First-principles data

We ran r2SCAN on BaMg4Pd [Pmma] and found that its Ba 5d partial density of states at the Fermi level per eV per Ba atom is 1.07 and its Pd 4d partial density of states at the Fermi level per eV per Pd atom is 0.10. We ran r2SCAN on SrPtSn4 [Cmcm] and found that its Sr 4d partial density of states at the Fermi level per eV per Sr atom is 0.27, its Pt 5d partial density of states at the Fermi level per eV per Pt atom is 0.24, its Sn 5s partial density of states at the Fermi level per eV per Sn atom is 0.087 and its Sn 5p partial density of states at the Fermi level per eV per Sn atom is 0.39. When TmPd₂In [Fm3̄m, No. 225] is calculated with r2SCAN, the Tm 5d partial density of states at the Fermi level per eV per Tm atom is 0.55, the Pd 4d partial density of states at the Fermi level per eV per Pd atom is 0.22, the In 5s partial density of states at the Fermi level per eV per In atom is 0.047 and the In 5p partial density of states at the Fermi level per eV per In atom is 0.56. When YFe₂SiC [Cmcm, No. 63] is calculated with r2SCAN, the Y 4d partial density of states at the Fermi level per eV per Y atom is 0.27, the Fe 3d partial density of states at the Fermi level per eV per Fe atom is 0.52, the Si 3p partial density of states at the Fermi level per eV per Si atom is 0.18 and the C 2p partial density of states at the Fermi level per eV per C atom is 0.15. We ran r2SCAN on V₂WFe [Pmma, No. 51] and found that its V 3d partial density of states at the Fermi level per eV per V atom is 0.75, its W 5d partial density of states at the Fermi level per eV per W atom is 0.34 and its Fe 3d partial density of states at the Fermi level per eV per Fe atom is 0.49. We ran r2SCAN+rVV10 on LaPdSb [P6₃/mmc, No. 194] and found that its La 5d partial density of states at the Fermi level per eV per La atom is 0.34, its La 4f partial density of states at the Fermi level per eV per La atom is 0.025, its Pd 4d partial density of states at the Fermi level per eV per Pd atom is 0.029, its Sb 5s partial density of states at the Fermi level per eV per Sb atom is 0.004 and its Sb 5p partial density of states at the Fermi level per eV per Sb atom is 0.055. When Sc₄GeSbSe₂ [P2/m, No. 10] is calculated with r2SCAN, the Sc 3d partial density of states at the Fermi level per eV per Sc atom is 0.45, the Ge 4s partial density of states at the Fermi level per eV per Ge atom is 0.002, the Ge 4p partial density of states at the Fermi level per eV per Ge atom is 0.071, the Sb 5s partial density of states at the Fermi level per eV per Sb atom is 0.002, the Sb 5p partial density of states at the Fermi level per eV per Sb atom is 0.072 and the Se 4p partial density of states at the Fermi level per eV per Se atom is 0.044. When Zr₂Ta₃Si₄ [P2₁/c, No. 14] is calculated with r2SCAN, the Zr 4d partial density of states at the Fermi level per eV per Zr atom is 0.41, the Ta 5d partial density of states at the Fermi level per eV per Ta atom is 0.45 and the Si 3p partial density of states at the Fermi level per eV per Si atom is 0.075. When trinickel phosphide [P4₂/n, No. 86] is calculated with r2SCAN, the Ni 3d partial density of states at the Fermi level per eV per Ni atom is 0.60 and the P 3p partial density of states at the Fermi level per eV per P atom is 0.26. When Ta5Ru3 [Cmmm] is calculated with r2SCAN, the Ta 5d partial density of states at the Fermi level per eV per Ta atom is 0.42 and the Ru 4d partial density of states at the Fermi level per eV per Ru atom is 0.52. When Ba6Zn2P [P21/c] is calculated with r2SCAN, the Ba 5d partial density of states at the Fermi level per eV per Ba atom is 0.74, the Zn 3d partial density of states at the Fermi level per eV per Zn atom is 0.002 and the P 3p partial density of states at the Fermi level per eV per P atom is 0.11. We ran r2SCAN on Sc₈RuCu₂ [C2/m, No. 12] and found that its Sc 3d partial density of states at the Fermi level per eV per Sc atom is 0.44, its Ru 4d partial density of states at the Fermi level per eV per Ru atom is 0.072 and its Cu 3d partial density of states at the Fermi level per eV per Cu atom is 0.051. We ran r2SCAN on ScZr₃Fe₈ [R3m, No. 160] and found that its Sc 3d partial density of states at the Fermi level per eV per Sc atom is 0.29, its Zr 4d partial density of states at the Fermi level per eV per Zr atom is 0.50 and its Fe 3d partial density of states at the Fermi level per eV per Fe atom is 0.39. When ScNi9Zn2 [P4/mmm] is calculated with r2SCAN, the Sc 3d partial density of states at the Fermi level per eV per Sc atom is 0.29, the Ni 3d partial density of states at the Fermi level per eV per Ni atom is 0.69 and the Zn 3d partial density of states at the Fermi level per eV per Zn atom is 0.026. We ran r2SCAN+rVV10 on LaPaTe4 [P21/m] and found that its La 5d partial density of states at the Fermi level per eV per La atom is 0.11, its La 4f partial density of states at the Fermi level per eV per La atom is 0.030, its Pa 6d partial density of states at the Fermi level per eV per Pa atom is 0.13, its Pa 5f partial density of states at the Fermi level per eV per Pa atom is 0.69, its Te 5s partial density of states at the Fermi level per eV per Te atom is 0.004 and its Te 5p partial density of states at the Fermi level per eV per Te atom is 0.086. When Ta₄GaC₃ [P6₃/mmc, No. 194] is calculated with r2SCAN, the Ta 5d partial density of states at the Fermi level per eV per Ta atom is 0.45, the Ga 4s partial density of states at the Fermi level per eV per Ga atom is 0.052, the Ga 4p partial density of states at the Fermi level per eV per Ga atom is 0.17 and the C 2p partial density of states at the Fermi level per eV per C atom is 0.098. We ran r2SCAN on LaZn2Sn2 [Cmcm] and found that its La 5d partial density of states at the Fermi level per eV per La atom is 0.45, its La 4f partial density of states at the Fermi level per eV per La atom is 0.073, its Zn 3d partial density of states at the Fermi level per eV per Zn atom is 0.006, its Sn 5s partial density of states at the Fermi level per eV per Sn atom is 0.024 and its Sn 5p partial density of states at the Fermi level per eV per Sn atom is 0.31. When CaLaAg₄ [Imm2, No. 44] is calculated with r2SCAN, the Ca 3d partial density of states at the Fermi level per eV per Ca atom is 0.44, the La 5d partial density of states at the Fermi level per eV per La atom is 1.37, the La 4f partial density of states at the Fermi level per eV per La atom is 0.14 and the Ag 4d partial density of states at the Fermi level per eV per Ag atom is 0.033. When Y3RhSi3 [C2/m] is calculated with r2SCAN, the Y 4d partial density of states at the Fermi level per eV per Y atom is 0.69, the Rh 4d partial density of states at the Fermi level per eV per Rh atom is 0.55 and the Si 3p partial density of states at the Fermi level per eV per Si atom is 0.25. When Y2MgPd3Al4 [P-4m2] is calculated with r2SCAN, the Y 4d partial density of states at the Fermi level per eV per Y atom is 1.05, the Pd 4d partial density of states at the Fermi level per eV per Pd atom is 0.24 and the Al 3p partial density of states at the Fermi level per eV per Al atom is 0.70. We ran r2SCAN on Ca₂MnRh₄P₃ [P4̄m2, No. 115] and found that its Ca 3d partial density of states at the Fermi level per eV per Ca atom is 0.24, its Mn 3d partial density of states at the Fermi level per eV per Mn atom is 0.23, its Rh 4d partial density of states at the Fermi level per eV per Rh atom is 0.35 and its P 3p partial density of states at the Fermi level per eV per P atom is 0.34. We ran r2SCAN on CaSc₃(BO₃)₄ [R32, No. 155] and found that its Ca 3d partial density of states at the Fermi level per eV per Ca atom is 0.044, its Sc 3d partial density of states at the Fermi level per eV per Sc atom is 0.063, its B 2p partial density of states at the Fermi level per eV per B atom is 0.011 and its O 2p partial density of states at the Fermi level per eV per O atom is 0.55. When Li₂Mg₂Rh₂InGa [P4̄m2, No. 115] is calculated with r2SCAN, the Rh 4d partial density of states at the Fermi level per eV per Rh atom is 0.59, the In 5s partial density of states at the Fermi level per eV per In atom is 0.067, the In 5p partial density of states at the Fermi level per eV per In atom is 0.65, the Ga 4s partial density of states at the Fermi level per eV per Ga atom is 0.052 and the Ga 4p partial density of states at the Fermi level per eV per Ga atom is 0.66. When Y₅In [Cm, No. 8] is calculated with r2SCAN, the Y 4d partial density of states at the Fermi level per eV per Y atom is 0.61, the In 5s partial density of states at the Fermi level per eV per In atom is 0.015 and the In 5p partial density of states at the Fermi level per eV per In atom is 0.35.